| Formula | Symmetry | System | Theory | Remark | Result | expt. |
|---|---|---|---|---|---|---|
| Ca3LiMg3S7SeY | No. 160 | - | DFT-r2SCAN | - | mass density 2.98 g/cm³; energy relative to competing phases 34 meV atom⁻¹; atomisation energy per atom 4.55 eV per atom | - |
| LaNbV2Se5 | P21 | - | r2SCAN+rVV10 | - | mass density 6.22 g/cm³; energy relative to competing phases 62 meV atom⁻¹; atomisation energy per atom 5.20 eV per atom | - |
| AlInNi2O5 | No. 63 | - | r2SCAN+U | - | mass density 6.44 g/cm³; energy relative to competing phases 69 meV atom⁻¹ | - |
| Cu2MoO4 | No. 15 | - | r2SCAN+rVV10 | - | mass density 5.67 g/cm³; energy relative to competing phases 30 meV atom⁻¹; atomisation energy per atom 5.08 eV per atom | - |
| Ni27MnO28 | C2/m | - | r2SCANh | - | mass density 6.83 g/cm³; energy relative to competing phases 1 meV atom⁻¹ | - |
| Ga4O5 | No. 12 | - | DFT-r2SCAN | - | mass density 5.65 g/cm³; energy relative to competing phases 46 meV atom⁻¹; atomisation energy per atom 4.74 eV per atom | - |
| Al5N5Sc | No. 156 | - | DFT-r2SCAN | - | mass density 3.19 g/cm³; atomisation energy per atom 5.62 eV per atom; density of states at the Fermi level 0.051 per eV per atom | - |
| AuFeSc4 | No. 15 | - | DFT-r2SCAN | - | mass density 5.82 g/cm³ | - |
| I6MoO18Rb2 | No. 148 | - | DFT-r2SCAN | - | mass density 4.97 g/cm³ | - |
| In0.44Ga0.28Zn0.28O1.36 glass | - | - | r2SCAN+rVV10 | a learned potential made the glass | ρ 6.14 g/cm³ | - |
| stannite Cu2SiTe4Zn | - | - | r2SCAN+rVV10 | - | mass density 5.80 g/cm³; energy relative to competing phases 11 meV atom⁻¹; atomisation energy per atom 3.30 eV per atom | density 5.77 g/cm³ (stannite, 300 K, X-ray) |
| Co2GeNbSiTa | No. 82 | - | DFT-HSE06 | - | mass density 9.282 g/cm³; avg. NN distance r_NN 2.407 Å; length of lattice vector a 5.606 Å; unit cell dimension c 11.21 Å; Si–neighbour distance averaged over the 4 closest atoms 2.405 Å; Ge–neighbour distance averaged over the 4 closest atoms 2.451 Å | - |
| amorphous Si36Ge24Te40 | - | - | r2SCAN+rVV10 | a learned potential made the glass | ρ 4.535 g/cm³; Young's modulus E 39.994 GPa; average coordination number Z 3.213; average bond length d_avg 2.512 Å; energy of formation ΔE_f 0.087 eV per atom | - |
| Ge0.3Ga0.25Sn0.25W0.2O2.075 glass | - | - | r2SCAN+rVV10 | a learned potential made the glass | ρ 5.21 g/cm³ | - |
| Y2Ni3TlGe4 | P-4m2 | - | DFT-r2SCAN | - | mass density 8.099 g/cm³; avg. NN distance r_NN 2.539 Å; length of lattice vector a 4.112 Å; unit cell dimension c 10.29 Å; average of the 8 shortest interatomic distances from the Tl site 2.785 Å | - |
| Nb5Sn2V | No. 115 | - | DFT-r2SCAN | - | mass density 8.56 g/cm³ | - |
| Pd3Se | No. 63 | - | DFT-r2SCAN | - | mass density 9.93 g/cm³; energy relative to competing phases 20 meV atom⁻¹; atomisation energy per atom 3.90 eV per atom; density of states at the Fermi level 0.26 per eV per atom | - |
| Cl3HgNa | No. 62 | - | r2SCAN+rVV10 | - | mass density 4.24 g/cm³ | - |
| B2CoCuO5 | No. 2 | - | r2SCAN+U | - | mass density 4.23 g/cm³; energy relative to competing phases 78 meV atom⁻¹ | - |
| F2O12Y8 | No. 12 | - | DFT-r2SCAN | - | mass density 5.38 g/cm³; energy relative to competing phases 34 meV atom⁻¹; atomisation energy per atom 6.88 eV per atom | - |
| glassy Ni0.81Zn0.19 | - | - | DFT-r2SCAN | a learned potential made the glass | ρ 8.873 g/cm³; average coordination number Z 12.133; average bond length d_avg 2.496 Å; energy of formation ΔE_f 0.047 eV per atom | - |
| La0.5Al0.35Si0.15O1.575 glass | - | - | a learned potential | - | ρ 4.750 g/cm³; number density 68.01 atoms/nm³; average cation coordination number 5.594 | - |
| Al4MgO10Zn3 | No. 26 | no spin | DFT-r2SCAN | - | mass density 4.73 g/cm³; atomisation energy per atom 5.42 eV per atom | - |
| Li2N4Zr3 | No. 164 | - | DFT-r2SCAN | - | mass density 4.70 g/cm³; atomisation energy per atom 5.93 eV per atom; density of states at the Fermi level 0.208 per eV per atom | - |
| CdIn2N4Si | No. 31 | - | DFT-r2SCAN | - | mass density 6.48 g/cm³; energy relative to competing phases 16 meV atom⁻¹; atomisation energy per atom 4.12 eV per atom | - |
| Al2Ir3Ti3 | No. 160 | - | DFT-r2SCAN | - | mass density 11.03 g/cm³; energy relative to competing phases 19 meV atom⁻¹; atomisation energy per atom 6.29 eV per atom | - |
| Ga3Mg2Sc | No. 123 | - | DFT-r2SCAN | - | mass density 4.54 g/cm³ | - |
| amorphous Al59Si41 oxide | - | - | r2SCAN+rVV10 | a learned potential made the glass | ρ 2.71 g/cm³ | - |
| Si0.54Ge0.27Al0.19O1.905 glass | - | - | r2SCAN+rVV10 | a learned potential made the glass; the cells have voids | ρ 2.70 g/cm³ | - |
| InIrRhTa | No. 119 | - | DFT-r2SCAN | - | mass density 15.25 g/cm³; avg. NN distance r_NN 2.791 Å; length of lattice vector a 4.154 Å; unit cell dimension c 7.457 Å; average of the 12 shortest interatomic distances from the Ta site 2.840 Å | - |
| B2CrTa2 | No. 127 | - | DFT-r2SCAN | - | mass density 12.82 g/cm³; energy relative to competing phases -21 meV atom⁻¹; atomisation energy per atom 7.08 eV per atom; density of states at the Fermi level 0.27 per eV per atom | - |
| glassy W0.49Zn0.29Al0.22 | - | - | DFT-r2SCAN | a learned potential made the glass; some cells are partly ordered | ρ 12.4 g/cm³ | - |